Simulation summary

| Crystal | Symmetry | Case | Method | Result | experiment |
|---|---|---|---|---|---|
| Cs3(SeO4)F | I4/mcm | - | r2SCAN | field gradient Vzz (Se) -0.43 ×10²¹ V/m²; field gradient's asymmetry (Se) 0.00; field gradient Vzz (O) 16.7 ×10²¹ V/m²; field gradient's asymmetry (O) 0.03; quadrupole coupling size (O) 10.4 MHz; highest NQR line (O) 3.11 MHz | - |
| Ba2UNiO6 | Fm-3m | - | HSE06 | volume 14.5 Å³ per atom | - |
| CuGeRh | P4/nmm | - | r2SCAN | permittivity at 633 nm (ε1) 5.7; permittivity at 633 nm (ε2) 28 | - |
| ErNiP | P63/mmc | - | r2SCAN | phonon energy below which half of the resistivity at 77 K lies 13 meV | - |
| Mn2AlSn3Si3 | Cmcm | double counting: fixed, bands: pbesol, kelvin: 600 | PBEsol+DMFT at 600 K with a fixed double counting, paramagnetic | paramagnet's gap by DMFT 0.0 eV; mass enhancement by DMFT 1.15; electronic heat capacity coefficient γ by DMFT, per formula unit 10.5 mJ/(mol K²); lasting local moment by DMFT 0.16 μB; largest instantaneous local moment along one axis by DMFT 1.75 μB | - |
| Ba3LaSb2O9 | P-3m1 | - | r2SCAN | interband ε2 (0.5 eV) 0.00; interband ε2 (0.75 eV) 0.00; interband ε2 (1 eV) 0.00; interband ε2 (1.25 eV) 0.00; interband ε2 (1.5 eV) 0.00; interband ε2 (2 eV) 0.94 | - |
| K2CuCoCl6 | P-1 | - | r2SCAN+U shifted to the HSE06 gap | refractive index at 589 nm (perpendicular to the ab plane) 1.84; refractive index at 589 nm (at 7° from b) 2.17; refractive index at 589 nm (at 7° from a) 2.18 | - |
| CaInKTe3 | Cmcm | - | r2SCAN+rVV10 | energy above hull 47 meV/atom; cohesive energy 3.40 eV/atom; density 4.50 g/cm³; formation energy with spin-orbit coupling -1.177 eV/atom | - |
| hexagonal perovskite Ba5O15Ta4 | - | - | GW (G₀W₀@r2SCAN) | calculated least direct gap 5.12 eV; quasiparticle weight at valence top 0.76; quasiparticle weight at conduction bottom 0.81; calculated band gap with spin-orbit coupling 4.98 eV; calculated least direct gap with spin-orbit coupling 5.00 eV | optical gap = 3.97 eV (hexagonal layered perovskite, powder, 298 K, UV-vis diffuse reflectance) |
| I3Mo | P63/mcm | - | r2SCAN+U+rVV10 | gap slope with pressure -122 meV/GPa; calculated gap slope with log volume 1.48 eV; calculated least direct gap slope with log volume 0.97 eV; log moment slope with log volume 0.13; hydrostatic bulk modulus 12.2 GPa | - |
| Gd2O4SiTe | Pbcm | - | r2SCAN | vibrational free energy (50 K) 64 meV/atom; vibrational free energy (100 K) 62 meV/atom; vibrational free energy (200 K) 49 meV/atom; vibrational free energy (298 K) 28 meV/atom; vibrational free energy (600 K) -72 meV/atom; vibrational free energy (1000 K) -260 meV/atom | - |
| CuMg2Ni2Sc5 | P4/mbm | - | r2SCAN | reflectance (450 nm) 52 %; reflectance (550 nm) 50 %; reflectance (633 nm) 54 %; reflectance (650 nm) 55 % | - |